First-principles data

1. Ca3PdZn3 [C2/m]: DFT (r2SCAN) EFG Vzz (Pd) -3.20 ×10²¹ V/m², (Vxx − Vyy)/Vzz at the Pd site 0.31, absolute value of the nuclear quadrupole coupling constant of palladium 51.0 MHz, max. NQR freq. (Pd) 15.0 MHz